Al2GeTe (I-42d), holes; HSE06 + SOC; (S²σ/τ)_max at T = 300 K subject to abs(S) ≥ 100 μV/K: 8.2 ×10¹⁰ W/(m K² s); (S²σ/τ)_max at T = 600 K subject to abs(S) ≥ 100 μV/K: 32 ×10¹⁰ W/(m K² s)
Au2BaS2 (I4_1/amd, tetragonal), n-type carriers; HSE06 + SOC; (S²σ/τ)_max at T = 600 K subject to abs(S) ≥ 100 μV/K: 22 ×10¹⁰ W/(m K² s)
Ca5STe4 (Immm, orthorhombic), holes; HSE06 + SOC; highest power factor normalised by the relaxation time at 300 K: 2.7 ×10¹⁰ W/(m K² s); highest power factor normalised by the relaxation time at 600 K: 8.9 ×10¹⁰ W/(m K² s); highest power factor normalised by the relaxation time at 900 K: 16 ×10¹⁰ W/(m K² s)
MgAl2GeN4 (I-42m), electrons; r²SCAN + SOC; highest power factor normalised by the relaxation time at 300 K: 8.3 ×10¹⁰ W/(m K² s); highest power factor normalised by the relaxation time at 600 K: 27 ×10¹⁰ W/(m K² s); highest power factor normalised by the relaxation time at 900 K: 51 ×10¹⁰ W/(m K² s)
AlGaSrTe4 (P4/nbm, tetragonal), holes; r²SCAN + SOC (remark: The undoped crystal's own electrons and holes change the coefficient by 10 μV/K or more up to 10¹⁸ per cm³ at 900 K, and the second set's often at heavier doping and lower temperature too. Those values hang on the gap, and on giving electrons and holes the same relaxation time. r2SCAN usually makes a gap too narrow. HSE06 gives these bands a gap of 1.33 eV); highest power factor normalised by the relaxation time at 300 K: 7.6 ×10¹⁰ W/(m K² s); highest power factor normalised by the relaxation time at 600 K: 21 ×10¹⁰ W/(m K² s); highest power factor normalised by the relaxation time at 900 K: 30 ×10¹⁰ W/(m K² s)
Bi3InO6 (R-3, rhombohedral), n-type carriers; HSE06 + SOC; highest power factor normalised by the relaxation time at 300 K: 7.1 ×10¹⁰ W/(m K² s); highest power factor normalised by the relaxation time at 600 K: 16 ×10¹⁰ W/(m K² s); highest power factor normalised by the relaxation time at 900 K: 22 ×10¹⁰ W/(m K² s)
BaMgSb2Sr (Cmc2_1, orthorhombic), holes; r²SCAN + SOC (remark: The undoped crystal's own electrons and holes change the coefficient by 10 μV/K or more up to 10¹⁸ per cm³ at 900 K, and the second set's often at heavier doping and lower temperature too. Those values hang on the gap, and on giving electrons and holes the same relaxation time. r2SCAN usually makes a gap too narrow. HSE06 gives these bands a gap of 0.86 eV); highest power factor normalised by the relaxation time at 300 K: 4.1 ×10¹⁰ W/(m K² s); highest power factor normalised by the relaxation time at 600 K: 12 ×10¹⁰ W/(m K² s); highest power factor normalised by the relaxation time at 900 K: 20 ×10¹⁰ W/(m K² s)
C16H16CdN6O8 (P-1, triclinic), holes; HSE06 + SOC; highest power factor normalised by the relaxation time at 300 K: 9.2 ×10¹⁰ W/(m K² s); highest power factor normalised by the relaxation time at 600 K: 7.2 ×10¹⁰ W/(m K² s); highest power factor normalised by the relaxation time at 900 K: 5.5 ×10¹⁰ W/(m K² s)
Li5O5Ta (C2/m, monoclinic), n-type carriers; HSE06 + SOC; highest power factor normalised by the relaxation time at 300 K: 19 ×10¹⁰ W/(m K² s); highest power factor normalised by the relaxation time at 600 K: 36 ×10¹⁰ W/(m K² s); highest power factor normalised by the relaxation time at 900 K: 55 ×10¹⁰ W/(m K² s)
Ca3MgSe4 (P4/mmm, tetragonal), holes; r²SCAN + SOC; highest power factor normalised by the relaxation time at 300 K: 5.5 ×10¹⁰ W/(m K² s); highest power factor normalised by the relaxation time at 600 K: 13 ×10¹⁰ W/(m K² s); highest power factor normalised by the relaxation time at 900 K: 20 ×10¹⁰ W/(m K² s)
Ag3S8SnY3 (R-3m, rhombohedral), n-type carriers; HSE06 + SOC; (S²σ/τ)_max at T = 300 K subject to abs(S) ≥ 100 μV/K: 4.6 ×10¹⁰ W/(m K² s)
strontium yttrium tantalate (P2_1/c, monoclinic), holes; r²SCAN + SOC (remark: The holes are so heavy that they may hop rather than move in bands, which the calculation assumes); highest power factor normalised by the relaxation time at 300 K: 17 ×10¹⁰ W/(m K² s); highest power factor normalised by the relaxation time at 600 K: 20 ×10¹⁰ W/(m K² s); highest power factor normalised by the relaxation time at 900 K: 24 ×10¹⁰ W/(m K² s)
orthorhombic distrontium germanide, holes; HSE06 + SOC; highest power factor normalised by the relaxation time at 300 K: 8.8 ×10¹⁰ W/(m K² s); highest power factor normalised by the relaxation time at 600 K: 17 ×10¹⁰ W/(m K² s); highest power factor normalised by the relaxation time at 900 K: 24 ×10¹⁰ W/(m K² s)
orthorhombic calcium zirconium oxide, n-type carriers; r²SCAN + SOC; highest power factor normalised by the relaxation time at 300 K: 17 ×10¹⁰ W/(m K² s); highest power factor normalised by the relaxation time at 600 K: 46 ×10¹⁰ W/(m K² s); highest power factor normalised by the relaxation time at 900 K: 72 ×10¹⁰ W/(m K² s)
HgSSn (P2_1/m, monoclinic), holes; r²SCAN + SOC (remark: The undoped crystal's own electrons and holes change the coefficient by 10 μV/K or more up to 10²⁰ per cm³ at 300 K, up to 10²⁰ at 600 K and up to 10²⁰ at 900 K, and the second set's often at heavier doping and lower temperature too. Those values hang on the overlap, and on giving electrons and holes the same relaxation time. r2SCAN can close a real gap. HSE06 gives these bands no gap); highest power factor normalised by the relaxation time at 300 K: 9.3 ×10¹⁰ W/(m K² s); highest power factor normalised by the relaxation time at 600 K: 21 ×10¹⁰ W/(m K² s); highest power factor normalised by the relaxation time at 900 K: 29 ×10¹⁰ W/(m K² s)
CaGeMg (P-62m, hexagonal), holes; r²SCAN + SOC (remark: The undoped crystal's own electrons and holes change the coefficient by 10 μV/K or more up to 10¹⁸ per cm³ at 300 K, up to 10¹⁹ at 600 K and up to 10²⁰ at 900 K, and the second set's often at heavier doping and lower temperature too. Those values, of which some even have their sign reversed, hang on the gap, and on giving electrons and holes the same relaxation time. r2SCAN usually makes a gap too narrow. HSE06 gives these bands a gap of 0.24 eV); (S²σ/τ)_max at T = 300 K subject to abs(S) ≥ 100 μV/K: 2.9 ×10¹⁰ W/(m K² s); (S²σ/τ)_max at T = 600 K subject to abs(S) ≥ 100 μV/K: 13 ×10¹⁰ W/(m K² s)
C2LaRh (P4_1, tetragonal), holes; r²SCAN + SOC (remark: The undoped crystal's own electrons and holes change the coefficient by 10 μV/K or more up to 10²⁰ per cm³ at 300 K, up to 10²⁰ at 600 K and up to 10²¹ at 900 K, and the second set's often at heavier doping and lower temperature too. Those values hang on the gap, and on giving electrons and holes the same relaxation time. r2SCAN can close a real gap. HSE06 gives these bands a gap of 0.19 eV); highest power factor normalised by the relaxation time at 300 K: 12 ×10¹⁰ W/(m K² s); highest power factor normalised by the relaxation time at 600 K: 19 ×10¹⁰ W/(m K² s); highest power factor normalised by the relaxation time at 900 K: 21 ×10¹⁰ W/(m K² s)
stannous sulfate (Pnma, orthorhombic), holes; r²SCAN + SOC; highest power factor normalised by the relaxation time at 600 K: 26 ×10¹⁰ W/(m K² s); highest power factor normalised by the relaxation time at 900 K: 34 ×10¹⁰ W/(m K² s)
Au2Ba5O8 (I4/mmm, tetragonal), n-type carriers; r²SCAN + SOC; highest power factor normalised by the relaxation time at 300 K: 3.6 ×10¹⁰ W/(m K² s); highest power factor normalised by the relaxation time at 600 K: 9.8 ×10¹⁰ W/(m K² s); highest power factor normalised by the relaxation time at 900 K: 16 ×10¹⁰ W/(m K² s)
CuF6Ta (R-3, rhombohedral), n-type carriers; r²SCAN + SOC (remark: The undoped crystal's own electrons and holes change the coefficient by 10 μV/K or more up to 10¹⁹ per cm³ at 900 K, and the second set's often at heavier doping and lower temperature too. Those values, of which some even have their sign reversed, hang on the gap, and on giving electrons and holes the same relaxation time. r2SCAN usually makes a gap too narrow. HSE06 gives these bands a gap of 2.69 eV; The electrons are so heavy that they may hop rather than move in bands, which the calculation assumes); highest power factor normalised by the relaxation time at 300 K: 13 ×10¹⁰ W/(m K² s); highest power factor normalised by the relaxation time at 600 K: 12 ×10¹⁰ W/(m K² s); highest power factor normalised by the relaxation time at 900 K: 9.3 ×10¹⁰ W/(m K² s)
Ru3Sb2Zr2 (R3m, rhombohedral), n-type carriers; r²SCAN + SOC (remark: The undoped crystal's own electrons and holes change the coefficient by 10 μV/K or more up to 10¹⁹ per cm³ at 600 K and up to 10²⁰ at 900 K, and the second set's often at heavier doping and lower temperature too. Those values, of which some even have their sign reversed, hang on the gap, and on giving electrons and holes the same relaxation time. HSE06 gives these bands a gap of 1.15 eV); highest power factor normalised by the relaxation time at 300 K: 35 ×10¹⁰ W/(m K² s); highest power factor normalised by the relaxation time at 600 K: 45 ×10¹⁰ W/(m K² s); highest power factor normalised by the relaxation time at 900 K: 45 ×10¹⁰ W/(m K² s)
defect chalcopyrite Al2HgSe4, holes; r²SCAN + SOC; highest power factor normalised by the relaxation time at 300 K: 22 ×10¹⁰ W/(m K² s); highest power factor normalised by the relaxation time at 600 K: 39 ×10¹⁰ W/(m K² s); highest power factor normalised by the relaxation time at 900 K: 44 ×10¹⁰ W/(m K² s)
palladium tetrafluoride (Fdd2, orthorhombic), n-type carriers; HSE06 + SOC (remark: The electrons are so heavy that they may hop rather than move in bands, which the calculation assumes); highest power factor normalised by the relaxation time at 300 K: 19 ×10¹⁰ W/(m K² s); highest power factor normalised by the relaxation time at 600 K: 23 ×10¹⁰ W/(m K² s); highest power factor normalised by the relaxation time at 900 K: 23 ×10¹⁰ W/(m K² s)
Pb2Se5 (P1, triclinic), n-type carriers; HSE06 + SOC; highest power factor normalised by the relaxation time at 300 K: 20 ×10¹⁰ W/(m K² s); highest power factor normalised by the relaxation time at 600 K: 47 ×10¹⁰ W/(m K² s); highest power factor normalised by the relaxation time at 900 K: 67 ×10¹⁰ W/(m K² s)